DFT results

1. WMo2 (space group P-3m1): DFT (LDA) unit cell volume 45.50 Å³, number of formula units Z 1